First-principles data

formula & space group & theory & switching barrier upper bound [meV/atom] & polar well depth upper bound [meV/atom] & non-polar reference's energy above the crystal [meV/atom] \\
\hline
Cu2MnGeS4 & Pmn21 & r²SCAN & 184 & 184 & 184 \\